According to DFT-r2SCAN, ordered HfGa₀.₅Al₀.₅ (No. 38) has a mean E_vac for a set of vacancies of 2.25 eV.